DFT results

HfTiNiSi3 (space group Amm2); PBEsol; conventional cell volume (Z = 2): 174.8 Å³
trigonal CdZn₅S₄Se₂ (space group No. 156); r2SCAN; volume of the conventional unit cell (12 atoms): 257.8 Å³; volume per atom: 21.48 Å³
orthorhombic ZrMoS₄ (space group No. 59); r2SCAN+D3(BJ); unit cell volume (Z = 2): 238.8 Å³
NiAs-type NbS (space group P63/mmc); PBEsol; cell volume V: 60.39 Å³; number of atoms in the cell: 4
monoclinic TaWMo₂Se₈ (space group No. 8); GFN1-xTB (tight binding); volume of the unit cell: 457.7 Å³; number of atoms in the cell: 24; volume per atom: 19.07 Å³
B2 TiAl (space group Pm-3m); TPSS; volume of the unit cell (Z = 1): 31.72 Å³; volume per atom: 15.86 Å³
cubic MgAuPdZn (space group No. 216); r2SCAN-L; unit cell volume (Z = 4): 252.8 Å³
ZnMoN2 (space group P63mc); HSE06; volume of the unit cell (Z = 2): 83.04 Å³; volume per atom: 10.38 Å³